Calculated properties

Ag2SiS3 in Cmc21, #36 by r2SCAN => a-axis hole mass m_h,a 0.47 m0, c-axis hole effective mass 1.9 m0, hole effective mass along the b axis 3.2 m0
NdH2Br in R-3m by r2SCAN+rVV10 => in-plane (ab) hole effective mass 0.19 m0
barium bismuth iron sulfide Ba2BiFeS5 in Pnma, #62 by r2SCAN+rVV10 => hole effective mass along the b axis 10 m0, a-axis hole mass m_h,a 14 m0, c-axis hole effective mass 32 m0
KP2TeO8 in P-3 by r2SCAN => in-plane (ab) hole effective mass 10 m0, c-axis hole effective mass 15 m0
GdYS2F2 in P4mm, #99 by r2SCAN => in-plane (ab) hole effective mass 0.50 m0, c-axis hole effective mass 7.0 m0
FeGa2Se4 in P-42m by r2SCAN => in-plane (ab) hole effective mass 2.2 m0, c-axis hole effective mass 3.0 m0
silver uranium niobium oxide AgUNbO6 in P-31c, #163 by r2SCAN => in-plane (ab) hole effective mass 2.3 m0, c-axis hole effective mass 3.1 m0
KNaGeF6 in Pnma by r2SCAN => hole effective mass along the b axis 7.4 m0, a-axis hole mass m_h,a 22 m0, c-axis hole effective mass 29 m0
yttrium bromide Y2Br5 in P21/m, #11 by r2SCAN+rVV10 => hole effective mass along the b axis 1.4 m0
La2O2(CO3) in C2/c by r2SCAN => hole effective mass along the b axis 1.6 m0, a-axis hole mass m_h,a 1.6 m0, hole effective mass perpendicular to the ab plane 8.4 m0
CaMg2Ga2N4 in Cm by r2SCAN => hole effective mass along the b axis 1.3 m0, m* of holes at 12° from the normal to (100) 2.6 m0, effective hole mass along a direction tilted 12° from the c axis 4.6 m0
kroehnkite Na2Cu(SO4)2·2H2O by r2SCAN => c-axis hole effective mass 3.7 m0, hole effective mass along a* 27 m0
silver chromium fluoride AgCrF7 in Pnma, #62 by r2SCAN => hole effective mass along the b axis 5.2 m0, c-axis hole effective mass 8.8 m0
barium tin phosphide Ba3Sn2P4 in P21/c, #14 by r2SCAN+rVV10 => effective hole mass along a direction 18° from the a axis 1.1 m0, hole effective mass along the b axis 1.5 m0, hole effective mass at 18° from the normal to the ab plane 2.2 m0
C8H16N2O8S2 in P-1, #2 by r2SCAN+rVV10 => effective hole mass along a direction 3° from the a axis 6.8 m0, m_h* at 24° from [01−1] 44 m0
Li2PbTeO6 in R3, #146 by r2SCAN => in-plane (ab) hole effective mass 5.4 m0, c-axis hole effective mass 3.9 m0
mercury manganese bromide HgMn5Br12 in C2/m, #12 by r2SCAN+U+rVV10 => hole effective mass along the b axis 1.8 m0, a-axis hole mass m_h,a 1.8 m0
CsPbPO4 in Pnma, #62 by r2SCAN => a-axis hole mass m_h,a 1.5 m0, hole effective mass along the b axis 3.3 m0
InSb3(PO4)6 in Pc, #7 by r2SCAN => m* of holes at 18° from the normal to (100) 6.1 m0, hole effective mass along the b axis 16 m0
rubidium tantalum nickel sulfide Rb2TaNiS4 in Fddd, #70 by r2SCAN+rVV10 => a-axis hole mass m_h,a 4.7 m0, hole effective mass along the b axis 16 m0
Y6ZnGe2S14 in P3, #143 by r2SCAN => in-plane (ab) hole effective mass 2.3 m0, c-axis hole effective mass 6.8 m0
MnH2Cl2 in C2/m, #12 by r2SCAN+U+rVV10 => hole effective mass along the b axis 1.9 m0, a-axis hole mass m_h,a 1.9 m0
RbTlCuCl5 in C2/c by r2SCAN+rVV10 => m* of holes at 3° from the normal to (100) 3.6 m0, hole effective mass along the b axis 4.8 m0, effective hole mass along a direction tilted 3° from the c axis 8.0 m0
strontium zinc manganese selenide SrZnMnSe3 in Cmcm, #63 by r2SCAN => a-axis hole mass m_h,a 0.34 m0, hole effective mass along the b axis 5.7 m0, c-axis hole effective mass 8.1 m0